crystal  space group  case  experiment  functional  result
Ti6C3O4  R-3m  -  -  r2SCAN+rVV10  D_calc 4.79 g/cm^3; formation energy ΔE_cp relative to the most competing phases 106 meV atom⁻¹; cohesive energy per atom 7.02 eV atom⁻¹; N(E_F) 0.42 per eV per atom
TaCoB2  Pnma  -  -  r²SCAN  D_calc 11.56 g/cm^3; formation energy ΔE_cp relative to the most competing phases 18 meV atom⁻¹; cohesive energy per atom 6.88 eV atom⁻¹; N(E_F) 0.33 per eV per atom
ZnMgGe  F-43m  -  -  r²SCAN  D_calc 4.85 g/cm^3; formation energy ΔE_cp relative to the most competing phases 92 meV atom⁻¹; cohesive energy per atom 2.44 eV atom⁻¹; N(E_F) 0.14 per eV per atom
Re3S2I2Br3  C2/m  -  -  GGA-PBE  D_calc 4.07 g/cm^3; formation energy ΔE_cp relative to the most competing phases -71 meV atom⁻¹; cohesive energy per atom 4.10 eV atom⁻¹
SrCl2·2H2O  C2/c  -  density 2.67 g/cm³  r2SCAN+rVV10  D_calc 2.75 g/cm^3; formation energy ΔE_cp relative to the most competing phases -10 meV atom⁻¹; cohesive energy per atom 3.90 eV atom⁻¹
LuB3C3  R-3c  -  -  r²SCAN  D_calc 5.28 g/cm^3; cohesive energy per atom 6.86 eV atom⁻¹; N(E_F) 0.053 per eV per atom
CrO2Cl2  Pmmn  -  -  GGA-PBE  D_calc 1.52 g/cm^3; formation energy ΔE_cp relative to the most competing phases -61 meV atom⁻¹; cohesive energy per atom 3.93 eV atom⁻¹
FeMnGe  P4/nmm  -  -  r2SCAN+rVV10  D_calc 7.61 g/cm^3; formation energy ΔE_cp relative to the most competing phases 27 meV atom⁻¹; cohesive energy per atom 4.30 eV atom⁻¹; N(E_F) 0.48 per eV per atom
RbCo2Sb2  I4/mmm  -  -  r2SCAN+rVV10  D_calc 5.95 g/cm^3; cohesive energy per atom 3.37 eV atom⁻¹; N(E_F) 0.397 per eV per atom
Ba4InNbO8  I41/amd  -  -  r²SCAN  D_calc 6.34 g/cm^3; formation energy ΔE_cp relative to the most competing phases -34 meV atom⁻¹; cohesive energy per atom 5.73 eV atom⁻¹
Sn2SiO4  Cmcm  -  -  r2SCAN+rVV10  D_calc 4.60 g/cm^3; formation energy ΔE_cp relative to the most competing phases 60 meV atom⁻¹; cohesive energy per atom 5.39 eV atom⁻¹
hollandite V4KO8  -  -  -  r²SCAN  D_calc 4.28 g/cm^3; formation energy ΔE_cp relative to the most competing phases 12 meV atom⁻¹; cohesive energy per atom 5.87 eV atom⁻¹; N(E_F) 0.36 per eV per atom
C40 NbSi2  P6222  -  density 5.652 g/cm³ (CrSi2 type, X-ray)  GGA-PBE  D_calc 5.60 g/cm^3; formation energy ΔE_cp relative to the most competing phases -190 meV atom⁻¹; cohesive energy per atom 5.93 eV atom⁻¹; N(E_F) 0.39 per eV per atom
AlCaLi3Te2Se2  Pnma  -  -  r2SCAN+rVV10  D_calc 3.58 g/cm^3; formation energy ΔE_cp relative to the most competing phases 45 meV atom⁻¹; cohesive energy per atom 3.69 eV atom⁻¹
CrAuF6  P-1  -  -  r2SCAN+U  D_calc 5.72 g/cm^3; formation energy ΔE_cp relative to the most competing phases 93 meV atom⁻¹
RhMg2  I4/mmm  -  -  GGA-PBEsol  D_calc 5.00 g/cm^3; N(E_F) 0.32 per eV per atom
AuCa2SiI  R3m  -  -  r²SCAN  D_calc 5.26 g/cm^3; formation energy ΔE_cp relative to the most competing phases -28 meV atom⁻¹; cohesive energy per atom 3.81 eV atom⁻¹; N(E_F) 0.25 per eV per atom
V2O5  R3  -  V2O5 (Pmmn): density 3.357 g/cm³  r2SCAN+U  D_calc 1.74 g/cm^3; formation energy ΔE_cp relative to the most competing phases 55 meV atom⁻¹
Cd2Ta2O7 (cadmium pyrotantalate)  Fd-3m  -  -  r2SCAN+rVV10  D_calc 8.35 g/cm^3; formation energy ΔE_cp relative to the most competing phases -22 meV atom⁻¹; cohesive energy per atom 6.11 eV atom⁻¹
Hg(IO3)2 (mercuric iodate)  P21  -  -  r2SCAN+rVV10  D_calc 6.40 g/cm^3; cohesive energy per atom 2.67 eV atom⁻¹
KLaGeSe4  P21  -  -  GGA-PBE  D_calc 4.26 g/cm^3; formation energy ΔE_cp relative to the most competing phases -20 meV atom⁻¹; cohesive energy per atom 3.96 eV atom⁻¹
LaHI2  P63/mmc  -  -  r2SCAN+D4  D_calc 5.36 g/cm^3; formation energy ΔE_cp relative to the most competing phases -77 meV atom⁻¹
monteponite (cadmium oxide)  -  -  density 8.15 g/cm³ (rock-salt), cohesive energy 148 kcal/mol (six-coordinate structure)  r²SCAN  D_calc 8.18 g/cm^3; cohesive energy per atom 3.21 eV atom⁻¹
CaPo (calcium polonide)  F-43m  -  CaPo (halite type, Fm-3m): density 6.04 g/cm³  r2SCAN+rVV10  D_calc 4.42 g/cm^3; formation energy ΔE_cp relative to the most competing phases 320 meV atom⁻¹; cohesive energy per atom 3.64 eV atom⁻¹
LaV2Si2C  P4/mmm  -  -  r²SCAN  D_calc 5.48 g/cm^3; formation energy ΔE_cp relative to the most competing phases 24 meV atom⁻¹; cohesive energy per atom 5.71 eV atom⁻¹; N(E_F) 0.41 per eV per atom
Al2Ba  Fd-3m  -  -  r2SCAN+rVV10  D_calc 4.18 g/cm^3; formation energy ΔE_cp relative to the most competing phases 48 meV atom⁻¹; cohesive energy per atom 3.50 eV atom⁻¹; N(E_F) 0.52 per eV per atom
KAuO2  Pmmm  -  density 7.06 g/cm³ (X-ray powder diffraction)  r²SCAN  D_calc 7.01 g/cm^3; cohesive energy per atom 3.40 eV atom⁻¹
L12 SnPt3  Pm-3m  under biaxial strain of -1% in the (001) plane  -  r²SCAN  D_calc 18.06 g/cm^3; mean nearest-neighbour (NN) spacing 2.818 Å; min. Sn–1NN distance 2.818 Å; longest Sn–neighbour distance in the first coordination sphere 2.850 Å; strain component in the direction normal to (001) 1.276 %
Al4Si9P3  P-4m2  -  -  r²SCAN  D_calc 2.28 g/cm^3; cohesive energy per atom 4.40 eV atom⁻¹; N(E_F) 0.056 per eV per atom
W5NbB4  Pmm2  non-spin-polarized  -  r²SCAN  D_calc 15.02 g/cm^3; cohesive energy per atom 7.48 eV atom⁻¹; N(E_F) 0.415 per eV per atom
BaMgO2  P3121  -  -  r²SCAN  D_calc 4.74 g/cm^3; formation energy ΔE_cp relative to the most competing phases 55 meV atom⁻¹; cohesive energy per atom 5.17 eV atom⁻¹
Ca2BaPN  Cc  -  -  r²SCAN  D_calc 3.56 g/cm^3; formation energy ΔE_cp relative to the most competing phases 52 meV atom⁻¹; cohesive energy per atom 3.97 eV atom⁻¹